Gd3(BO3)2(OH)3 in #9
functional: r²SCAN+U ΔSCF, scaled to measurement
estimated E_abs (Ce³⁺, lowest 4f→5d): 4.03 eV

SrAg2PbCl6 in #148, +0.75% [1-100] uniaxial strain
functional: r²SCAN
strain energy per atom: 0.088 meV atom⁻¹
uniaxial tensile stress (negative in compression): 0.129 GPa

YAg2Al2(110) slab in #129, 8.5 Å thick layer
functional: LDA
mean density of states in a window of roughly ±0.2 eV centred on E_F: 0.632 states/eV per atom

NaLiGe2Cl6 in #146
functional: r²SCAN+rVV10 shifted to the HSE06 gap
index of refraction at 589 nm for light polarized perpendicular to the c-axis: 1.89
refractive index along the c axis at 589 nm: 1.86

Na2TcI6 in #148
functional: r²SCAN+rVV10
volume: 35.7 A^3/atom

ZrCuGe in #62
functional: r²SCAN
second-order elastic constant C44: 104 GPa
second-order elastic constant C55: 81.8 GPa
second-order elastic constant C66: 90.5 GPa

Ba3AlO4 in #62, temperature: 300 K
functional: r²SCAN
cutoff frequency for 50% of the phonon heat transport: 38 1/cm
cutoff frequency for 90% of the phonon heat transport: 117 1/cm

Na5UO2(HSO4)(SO4)3·H2O in P-1
functional: r²SCAN shifted to the HSE06 gap
threshold energy for direct absorption of 1 per micrometer: 4.13 eV
computed excess of the optical onset over the energy gap: 0.21 eV
threshold energy for direct absorption of 10 per micrometer: 4.43 eV
589 nm absorption coefficient due to k-conserving transitions: 0.00 per μm
theoretical maximum power conversion efficiency of a 0.5 μm thick solar cell from direct absorption: 0.0 %

film of BaMoO3(110) on CdTe(110)
functional: r²SCAN+rVV10
remark: this method failed a lab check: work of separation
work of separation W_sep: 0.62 J m⁻²

Tl2Ta4O11 in #15
functional: r²SCAN
formation enthalpy: -2.73 eV atom⁻¹

Ca2Rh5Ga2Si in #127
functional: r²SCAN
Ca-3d N(E_F) per eV per Ca atom: 0.11
Rh-4d N(E_F) per eV per Rh atom: 0.31
Ga-4s N(E_F) per eV per Ga atom: 0.009
Ga-4p N(E_F) per eV per Ga atom: 0.14
Si-3p N(E_F) per eV per Si atom: 0.17

Ca2MgPt4Si3 in P-4m2
functional: r²SCAN
second-order elastic constant C11: 159 GPa
second-order elastic constant C12: 88.0 GPa
second-order elastic constant C13: 114 GPa
second-order elastic constant C33: 178 GPa
second-order elastic constant C44: 48.1 GPa
second-order elastic constant C66: 4.4 GPa

Pnma Ir2Si(001) on I-42d AgGaS2(110)
functional: r²SCAN+rVV10
remark: this method failed a lab check: work of separation
work of separation W_sep: 1.62 J m⁻²

BaAgRhF6 in #149
functional: r²SCAN
remark: has imaginary modes
electronic dielectric constant: 2.54
refraction index: 1.59
linear birefringence: 0.072
sub-gap reflectivity R: 0.052
electronic polarizability volume: 12.7 Å³ per formula unit
highest longitudinal-optic (LO) polar mode frequency: 549 1/cm

C5H2BrI2N in #62
functional: r²SCAN+rVV10
electric field gradient V_zz at N: -8.80 ×10²¹ V/m²
EFG asymmetry parameter η at the N site: 0.29
magnitude of the N quadrupole coupling constant: 4.35 MHz
highest N NQR frequency: 3.58 MHz
electric field gradient V_zz at Br: 78.6 ×10²¹ V/m²
EFG asymmetry parameter η at the Br site: 0.15

Hf5GaSb3 in #193
functional: r²SCAN
density of states at the Fermi level with spin-orbit coupling: 0.28 per eV per atom

Be3WN4 in #31
functional: DD-r²SCANH with spin-orbit coupling
minimum direct energy gap less the fundamental gap with the dielectric-dependent hybrid DD-r²SCANH: 0.31 eV

Cr3RhN in #221
functional: r²SCAN
unscreened intraband plasma energy: 3.24 eV
energy of the lowest-lying plasmon: 11.32 eV
localised surface plasmon Q factor (−ε_1/ε_2) for 633 nm light: 0.11
solar energy absorption of an opaque layer: 41 %
visible light transmittance of a 10 nm film: 22 %
average interband contribution to Im(ε) in the 800–2500 nm range: 36

Sr2La4Bi3O2 in I4/mmm
functional: r²SCAN+rVV10
remark: metallic, and in good metals electrons carry most of the heat
bulk/shear modulus ratio: 1.85
speed of sound (longitudinal): 3.74 km s⁻¹
S-wave velocity V_S: 2.09 km s⁻¹
Debye velocity: 2.33 km s⁻¹
characteristic Debye temperature Θ: 224 K
minimum lattice contribution to the thermal conductivity: 0.46 W m⁻¹ K⁻¹

Bi2NiGaO6 in R3
functional: r²SCAN+U shifted to the HSE06 gap
refractive index extrapolated to infinite wavelength: 2.71
electronic dielectric constant: 7.36
index of refraction n for 589 nm light: 2.46
Δn(λ → ∞): 0.402
Δn(589 nm): 0.598
threshold energy for direct absorption of 1 per micrometer: 1.29 eV

CsRbCa2Sb2 in #99
functional: MACE-MPA-0 (machine-learned potential)
lowest zone-center optical phonon frequency (negative if imaginary): 49.18 1/cm

Ca3Al2O6 in I4/mmm, Ca vacancy, site 4e at 0 0 0.18, in the growth that favours it most
functional: r²SCAN with HSE06 band edges
remark: further charges may be stable
formation energy with the Fermi level at midgap: 0.06 eV

LaFeSi in P4/nmm
functional: SevenNet-0 (machine-learned potential)
volume: 20.1 A^3/atom

Pnma IrGe(011) on P63mc AlN(11-20)
functional: r²SCAN+rVV10
remark: this method failed a lab check: work of separation
work of separation W_sep: 1.84 J m⁻²

Pd4Cu3H3 in I4mm
functional: r²SCAN+rVV10
volume: 10.1 A^3/atom

Zr4Ni3Ir in #25
functional: r²SCAN
density of states at the Fermi level with spin-orbit coupling: 0.67 per eV per atom
binding energy per atom relative to free atoms (SOC included): 5.89 eV atom⁻¹

FeTi2O5F in #109
functional: r²SCAN+U
volume: 11.7 A^3/atom

Mg0.1875Zn0.8125O/Mg0.375Zn0.625O on ZnO(10−10)
functional: HSE06 + spin-orbit coupling
CBO (Mg0.375Zn0.625O − Mg0.1875Zn0.8125O): 0.250 eV
computed band gap E_g of Mg0.1875Zn0.8125O: 2.844 eV
computed band gap E_g of Mg0.375Zn0.625O: 3.312 eV

amorphous C91H9 at 3.464 g/cm³
functional: r²SCAN+rVV10
remark: a learned potential made the glass; the glass is under strong stress; this method failed its lab check; its conductivities tend to be low
AF thermal conductivity at room temperature: 2.61 W m⁻¹ K⁻¹
thermal diffusivity at room temperature: 1.36 mm²/s

Ba2MoO5 in #33, neutral missing molybdenum atom (VMo), Mo-rich conditions
functional: r²SCAN
total moment difference (final − initial): 0.0 μB

Y6Ni20P13(11-20) slab in #174, top layer Ni3P, then Ni
functional: r²SCAN
WF: 4.43 eV

TiWNi2Si2 in #11, external pressure of 2.5 GPa
functional: LAK
mean density of states in a window of roughly ±0.4 eV centred on E_F: 0.575 states/eV per atom